SrPbTe2 [R-3m] was studied in AFQMC, where its E_coh per atom equals 3.643 eV/atom. Within r2SCAN+rVV10, NpI5 [P-1, No. 2] is found to have an E_coh per atom of 2.83 eV/atom, a ρ_calc of 5.41 g/cm3 and a spin-orbit-corrected formation energy per atom of -0.803 eV/atom. ordered Ba0.5Sr0.5Al [Cmcm, No. 63] was studied in r2SCAN+rVV10, where its E_coh per atom equals 3.15 eV/atom and its ρ_calc equals 2.93 g/cm3. Within r²SCAN, Sr2Zn [I4/mmm] is found to have an E_coh per atom of 1.82 eV/atom and a ρ_calc of 3.56 g/cm3. NpH4I5 [P1, No. 1] was studied in r2SCAN+rVV10, where its E_coh per atom equals 2.63 eV/atom, its ρ_calc equals 4.71 g/cm3 and its spin-orbit-corrected formation energy per atom equals -0.448 eV/atom.